r2SCAN and HSE06 predicts that Sr$_2$MgIrO$_6$ (I4/m) has a static relative permittivity of 18.2.